First-principles data

Ga₂Li₃ in R-3m was studied in PET-OMAD-S (machine-learned potential), where its unit cell volume (hexagonal axes) equals 220.1 Å³ and its number of atoms in the cell equals 15.
Ir₃Si₂ in P-3m1 was studied in r²SCAN, where its unit-cell volume (Z = 1) equals 70.88 Å³.